Simulation summary

Within rev-vdW-DF2, Pt₃S₃Se₂Te [P3m1, #156] is found to have a volume of the unit cell of 178.6 Å³ and a number of atoms in the cell of 9.
YbB6 [Pm-3m] was studied in HSE06, where its cell volume (7 atoms) equals 70.49 Å³ and its volume per atom equals 10.07 Å³.
Within r2SCAN, InAl₂As₃ [Cmc2₁, #36] is found to have a cell volume of 588.9 Å³ and a number of formula units Z of 4.
Ga₆Ca₂Sr [P6/mmm, #191] was studied in r2SCAN, where its volume of the conventional unit cell equals 214.1 Å³ and its number of formula units Z equals 1.